crystal	space group	functional	lowest zone-center optical phonon frequency (negative if imaginary) [cm⁻¹]
W2Al3	I4/mmm	PET-OMAD-S (machine-learned potential)	110.6
VMoN2	Imm2	PET-OMat-S (machine-learned potential)	287.6